DFT results

Calculations on zinc-blende indium monoarsenide with GFN1-xTB (tight binding) yield a cell volume V of 225.3 Å³ and a number of atoms in the cell of 8.